Calculated properties

orthorhombic Be31NiO32 [No. 42] was studied in DFT-r2SCAN, where its conventional cell volume (Z = 4) equals 1853 Å³.
orthorhombic Ba2CaPbTi4O12 [No. 42] was studied in DFT-PBEsol, where its unit-cell volume (80 atoms) equals 983.0 Å³ and its volume per atom equals 12.29 Å³.
tetragonal MnNiCu2 [No. 139] was studied in DFT-r2SCAN, where its unit-cell volume equals 94.41 Å³ and its number of formula units Z equals 2.
Within DFT-PBE, trigonal In2AlP2As [No. 156] is found to have a unit cell volume (6 atoms) of 152.0 Å³.